K2Sb4S7 (C2/c) by r²SCAN+rVV10 => formation energy -0.67 eV/atom
Ta₂CSeS (P3m1, trigonal) by r²SCAN+rVV10 => formation energy -1.00 eV/atom
ZrTi3Co2 (Cmcm) by r2SCAN meta-GGA => formation energy -0.17 eV/atom
TiPdIn₂ (Cmcm, orthorhombic) by r2SCAN meta-GGA => formation energy -0.29 eV/atom
K₃Ac₃PuSe₈ (R3̄m, rhombohedral) by r²SCAN+rVV10 => formation energy -1.96 eV/atom
C₄Te₆ (P2₁/c, monoclinic) by rVV10 => formation energy 0.81 eV/atom